According to hybrid DFT (HSE06), Magnéli phase V8O15 has a net magnetic moment of 10.00 μB per formula unit.

At the DFT (LDA) level, Cu2Ta3PS4 (space group P-6m2, #187) shows a magnetic moment per formula unit of 0.00 μB.

According to DFT (r2SCAN), Ni2Ru (space group C2/m) has a total magnetic moment of 1.28 μB/formula unit.

At the DFT (r2SCAN) level, Gd2Mg2O5 (space group Pnnm, #58) shows a magnetic moment of 0.00 μB/formula unit.

According to DFT (r2SCAN), La6CdPb (space group Fm-3m, #225) has a magnetic moment of 1.9 μB per formula unit.

According to rVV10, TiVFeCo (space group F-43m, #216) (remark: another spin order may be lower) has a total magnetic moment per formula unit of 1.75 μB.

At the DFT (r2SCAN) level, LuNi2B2C (space group I4/mmm) shows a magnetic moment per formula unit of 0.00 μB.

At the r2SCAN+rVV10 level, Fe2CoNi (space group Pmm2, #25) (remark: another spin order may be lower) shows a net moment per formula unit of 7.84 μB.

According to DFT (r2SCAN), Tb7CoI12 (space group R-3, #148) (remark: 4f moments left out) has a magnetic moment per formula unit of 0.00 μB.

According to r2SCAN+rVV10, Li6LaGe2 (space group P-3m1) (remark: the magnetic order is undecided) has a net moment of 0.46 μB/formula unit.

According to DFT (r2SCAN), MnPdPt2 (space group I4/mmm, #139) has a total magnetic moment of 0.00 μB per formula unit.

At the r2SCAN+D4 level, hexagonal Sb2Te shows a total spin moment per formula unit of 0.00 μB.

At the DFT-PBEsol level, Pd3Bi2S2 (space group I2_13, #199) shows a net magnetic moment of 0.00 μB/formula unit.

At the DFT (r2SCAN) level, ZrTiV2S8 (space group C2/m) (remark: another spin order may be lower) shows a net magnetic moment of 2.03 μB per formula unit.

At the DFT-PBE level, ZrCu2Cd (space group Fm-3m) shows a magnetic moment of 0.00 μB/formula unit.

At the DFT (r2SCAN) level, Ba2SrMoO6 (space group Fm-3m, #225) shows a total magnetic moment of 0.00 μB per formula unit.

According to DFT (r2SCAN), L12 CrNi3 has a net magnetisation per formula unit of 2.21 μ_B.

At the r2SCAN+rVV10 level, CsIn2As2 (space group I4/mmm, #139) shows a magnetic moment of 0.00 μB/formula unit.

According to optPBE-vdW, Rh5Mn (space group P-3m1) (remark: another spin order may be lower) has a net magnetic moment of 1.84 μB per formula unit.

At the DFT (r2SCAN) level, Sr2Mn3Bi2O2 (space group I4/mmm, #139) shows a total spin moment of 0.00 μB per formula unit.

At the DFT (r2SCAN) level, CuZn2GaTe4 (space group P222_1, #17) shows a total spin moment per formula unit of 0.00 μB.

At the DFT (r2SCAN) level, Er3Ru2GaGe2 (space group Cmc2_1, #36) (remark: 4f moments left out) shows a net moment of 0.00 μB/formula unit.

At the DFT (r2SCAN) level, Co4Pd (space group R-3m, #166) shows a total magnetic moment of 7.73 μB per formula unit.

At the DFT (r2SCAN) level, FeCo3 (space group C2/m, #12) shows a magnetic moment per formula unit of 8.58 μB.